First-principles data

With rev-vdW-DF2, we obtain for NbPtTe4 (P2/m) a volume of the unit cell of 161.3 Å³ and a number of atoms in the cell of 6.
Calculations on Be3Al2Si6O18 (P6/mcc) with r2SCAN+D3 yield a conventional cell volume (Z = 2) of 674.0 Å³ and a volume per atom of 11.62 Å³.